triclinic Fe$_3$TiO$_6$ (No. 1) by r2SCAN+U → isochoric specific heat at 298 K 0.617 J/(g K)